Calculated properties

orthorhombic Hf2MoCoIr2Si3 (Amm2) / MACE-MPA-0 (machine-learned potential) / energy of formation -0.8 eV per atom
tetragonal LaMnGe3 (I4mm) / DFT-r2SCAN / energy of formation -0.4 eV per atom
antifluorite K2O / DFT-r2SCAN / energy of formation -1.2 eV per atom [experimental value: formation enthalpy -363 kJ/mol (cubic)]
orthorhombic Sr4GaSi3 (Pmm2) / DFT-r2SCAN / energy of formation -0.5 eV per atom